[r²SCAN+rVV10] HgYCsSe3 [#63]: EFG Vzz (Cs) = 5.68 ×10²¹ V/m², η of the EFG at Cs = 0.05, unsigned quadrupole coupling constant (QCC) of Cs = 0.471 MHz, highest NQR transition frequency for Cs = 0.101 MHz, EFG Vzz (Y) = 3.83 ×10²¹ V/m², η of the EFG at Y = 0.13
[r2SCAN meta-GGA] SnIn6Mg2 [#12]: EFG Vzz (Mg) = 0.46 ×10²¹ V/m², η of the EFG at Mg = 0.76, unsigned quadrupole coupling constant (QCC) of Mg = 2.21 MHz, highest NQR transition frequency for Mg = 0.607 MHz, EFG Vzz (Sn) = -9.50 ×10²¹ V/m², η of the EFG at Sn = 0.22